Calculated properties

rhombohedral NaHTe [R3m, rhombohedral] by DFT-r2SCAN => unit cell volume (hexagonal axes, Z = 3) 219.1 Å³, volume per atom 24.34 Å³
tetragonal InAlHgSe4 [I-4, tetragonal] by DFT-PBEsol => unit cell volume 379.9 Å³, number of formula units Z 2
Nb4TaN5 [I4/mmm] by DFT-r2SCAN => cell volume V 215.2 Å³, number of atoms in the cell 20
trigonal Nb2CN [P-3m1, trigonal] by DFT-r2SCAN => unit cell volume (Z = 3) 131.2 Å³, volume per atom 10.93 Å³
hexagonal Pd6Si2Ge [P-6, hexagonal] by PET-OMat-S (machine-learned potential) => unit cell volume 132.6 Å³, number of atoms in the cell 9
monoclinic HgSn2Pb2S5 [Cm, monoclinic] by DFT-HSE06 => conventional cell volume 519.8 Å³, number of formula units Z 2
tetragonal ZnPd5P [P4/mmm, tetragonal] by AM05 => unit-cell volume 100.6 Å³, number of atoms in the cell 7
MgZrRuCu [P4mm] by rSCAN => unit-cell volume (4 atoms) 65.93 Å³
tetragonal Al12Hf3Sc [P4mm, tetragonal] by DFT-r2SCAN => conventional cell volume 271.4 Å³, number of atoms in the cell 16, volume per atom 16.96 Å³
orthorhombic Zn2HgSeTe2 [C222, orthorhombic] by PET-OMat-S (machine-learned potential) => volume of the conventional unit cell (Z = 2) 320.5 Å³
Ge5SnSe4Te2 [Pmm2] by DFT (LDA) => volume of the conventional unit cell 284.9 Å³, number of atoms in the cell 12
SnSe2 [P63/mmc] by DFT (LDA) => volume of the unit cell 141.6 Å³, number of formula units Z 2
monoclinic W3MoO12 [Pm, monoclinic] by DFT-HSE06 => cell volume V 222.7 Å³, number of formula units Z 1
LiSc2NbO6 [R3] by DFT-r2SCAN => unit cell volume (hexagonal axes, Z = 3) 346.1 Å³
Ho2IrGe [Amm2] by DFT-r2SCAN => cell volume (8 atoms) 173.4 Å³
tetragonal CuNi2Mo [P4/mmm, tetragonal] by DFT-r2SCAN => unit cell volume (Z = 1) 47.69 Å³, volume per atom 11.92 Å³
monoclinic Cu2I4BrCl [Pm, monoclinic] by DFT-r2SCAN => unit cell volume 253.6 Å³, number of formula units Z 1, volume per atom 31.70 Å³
HgAl2Ga2Sb4Te [Pm] by SevenNet-l3i5 (machine-learned potential) => unit cell volume 623.2 Å³, number of atoms in the cell 20, volume per atom 31.16 Å³
hexagonal Ti2SiN [P63/mmc, hexagonal] by DFT-r2SCAN => volume of the conventional unit cell 97.84 Å³, number of formula units Z 2
monoclinic ZnGe2O5 [C2/c, monoclinic] by SevenNet-0 (machine-learned potential) => volume of the unit cell (Z = 4) 377.6 Å³
monoclinic MgSnP2O8 [C2/m, monoclinic] by DFT-r2SCAN => conventional cell volume 273.4 Å³, number of formula units Z 2
monoclinic SiS2 [P21/c, monoclinic] by r2SCAN+D3(BJ) => cell volume V (12 atoms) 273.8 Å³, volume per atom 22.81 Å³
CoPdNi2 [P-6m2] by DFT-PBEsol => cell volume (4 atoms) 46.61 Å³, volume per atom 11.65 Å³
monoclinic Cd2ZnMgTe3Se [Cm, monoclinic] by DFT-r2SCAN => volume of the conventional unit cell 501.9 Å³, number of formula units Z 2
monoclinic InHgPd2Sc4 [C2/m, monoclinic] by DFT-r2SCAN => unit cell volume 319.5 Å³, number of atoms in the cell 16
orthorhombic Pd2Mn [Pnma, orthorhombic] by DFT-r2SCAN => unit-cell volume 178.2 Å³, number of formula units Z 4, volume per atom 14.85 Å³
cubic BiAgRb2Cl6 [Fm-3m, cubic] by SCAN => unit-cell volume 1223 Å³, number of atoms in the cell 40
orthorhombic PtGeTe [Pmn21, orthorhombic] by optPBE-vdW => unit cell volume 135.4 Å³, number of atoms in the cell 6, volume per atom 22.57 Å³
monoclinic Y3Se4 [C2/m, monoclinic] by r2SCAN+rVV10 => unit cell volume (14 atoms) 376.3 Å³, volume per atom 26.88 Å³
monoclinic LuHOSe [P21/m, monoclinic] by MACE-MPA-0+D3(BJ) (machine-learned potential) => cell volume V 122.7 Å³, number of formula units Z 2, volume per atom 15.34 Å³
orthorhombic Ni9ThSi4 [Ima2, orthorhombic] by DFT-r2SCAN => unit-cell volume 691.0 Å³, number of atoms in the cell 56
In2PSb [Cm] by DFT-PBE => volume of the conventional unit cell 497.8 Å³, number of atoms in the cell 16